Calculated properties

With r2SCAN, we obtain for W3VNb4 [Pmmn] a states at the Fermi level of 0.88 per eV per atom. With r2SCAN, we obtain for Sn6CuTi10 [P-31m] an energy of formation of -0.37 eV per atom. With r2SCAN, we obtain for the (001) surface of Ca4GeN4 [P21/c] (ending in Ca over N, from the bulk band edges) a surface ionization energy of 2.27 eV. Calculations on SnRhScMg [F-43m] with HISS yield a calculated band gap of 0.00 eV. With r2SCAN, we obtain for Tb5Si3B [P6_3/mcm] a mean Bader charge (Tb) of 1.45 e, a mean Bader charge (Si) of -1.88 e and a mean Bader charge (B) of -1.61 e. Calculations on PtRuMnV [Pmmm] with r2SCAN yield a states at the Fermi level of 1.04 per eV per atom. Calculations on Mn9Hf2Sc [P1] with r2SCAN yield an elastic constant (C11) of 155 GPa, an elastic constant (C12) of 30.0 GPa, an elastic constant (C13) of 26.8 GPa, an elastic constant (C22) of 167 GPa, an elastic constant (C23) of 11.2 GPa and an elastic constant (C33) of 168 GPa. With r2SCAN+U, we obtain for BaCrAs2O8 [C2/m] an electrons per atom (filled shells, As 4p) of 1.2, a band centre from the valence band top (filled shells, As 4p) of -4.86 eV, an electrons per atom (filled shells, O 2p) of 5.0 and a band centre from the valence band top (filled shells, O 2p) of -2.63 eV. Calculations on ZrPt5P [P4/mmm] with r2SCAN yield a states at the Fermi level per eV per atom of its element (Zr 4d) of 0.23, a states at the Fermi level per eV per atom of its element (Pt 5d) of 0.27 and a states at the Fermi level per eV per atom of its element (P 3p) of 0.35. With r2SCAN, we obtain for NaGeSbO5 [C2/c] a nearest neighbours (Ge–O) of 1.75 Å, a nearest neighbours (Sb–O) of 1.94 Å and a nearest neighbours (Na–O) of 2.27 Å. Calculations on C8H6N2O [P2_1/c] with r2SCAN+rVV10 yield a mean electron mass of 4.90 electron masses. With r2SCAN+U, we obtain for Mn8BiLa3O20 [Pm] a mean Bader basin volume (La) of 17.3 Å³, a mean Bader basin volume (Bi) of 16.5 Å³, a mean Bader basin volume (Mn) of 8.0 Å³ and a mean Bader basin volume (O) of 12.5 Å³. With r2SCAN+rVV10, we obtain for RbTlCu2Se2 [Cmcm] an energy above hull of 57 meV/atom, a cohesive energy of 3.33 eV/atom, a density of 5.90 g/cm³ and a formation energy with spin-orbit coupling of -0.502 eV/atom. With r2SCAN + spin-orbit coupling, we obtain for hole-type charge carriers in Gd2S3-type Sc2O3 a highest power factor over relaxation time (300 K) of 24 ×10¹⁰ W/(m K² s) and a highest power factor over relaxation time (600 K) of 34 ×10¹⁰ W/(m K² s). With PBEsol, we obtain for AlIn3P3Sb [Cm] a volume of 26.0 Å³ per atom. Calculations on SnRhPr [P-62m] with r2SCAN yield a mean Bader charge (Pr) of 1.46 e, a mean Bader charge (Rh) of -1.26 e and a mean Bader charge (Sn) of -0.19 e. Calculations on Al9FeLa [P6_3/mmc] with r2SCAN yield a volume of 17.5 Å³ per atom. Calculations on the O_i-Se_Si associate in diamond cubic Si with HSE06 yield a binding energy (positive if they attract) (Fermi level at the valence band's top) of 0.32 eV, a binding energy (positive if they attract) (Fermi level at mid-gap) of 0.29 eV, a binding energy (positive if they attract) (Fermi level at the conduction band's bottom) of 0.20 eV and a binding energy (positive if they attract) (between neutral defects) of 0.20 eV. With r2SCAN+rVV10, we obtain for ZnAgKS2 [Cmme] an electrons per atom (filled shells, K 3p) of 6.0, a band centre from the valence band top (filled shells, K 3p) of -14.13 eV, an electrons per atom (filled shells, Ag 4d) of 9.8, a band centre from the valence band top (filled shells, Ag 4d) of -3.90 eV, an electrons per atom (filled shells, Zn 3d) of 10 and a band centre from the valence band top (filled shells, Zn 3d) of -6.64 eV. Calculations on RuLaSr2O6 [P2_1/c] with r2SCAN yield a shear modulus of 52.4 GPa, a Young's modulus of 139 GPa, a Poisson ratio of 0.33, a density of 5.79 g/cm³, a hydrostatic bulk modulus of 134 GPa and a universal anisotropy index of 0.67. Calculations on GaCuCa [C2/m] with r2SCAN yield a bulk modulus of 60 GPa. Calculations on F-43m InSb(110) on Pnma YF3(111) with r2SCAN+rVV10 yield a work of separation of 0.48 J/m², a shortest distance across of 2.42 Å and an interface dipole of 0.06 eV. With r2SCAN, we obtain for Re2RuO6 (310) [Pbcn] a work function of 5.43 eV. With r2SCAN+rVV10, we obtain for Sr4GeTe5 [I4] an electrons per atom (filled shells, Ge 4s) of 1.9, a band centre from the valence band top (filled shells, Ge 4s) of -6.60 eV, an electrons per atom (filled shells, Ge 4p) of 2.0, an electrons per atom (filled shells, Te 5s) of 1.8, a band centre from the valence band top (filled shells, Te 5s) of -9.92 eV and an electrons per atom (filled shells, Te 5p) of 5.2.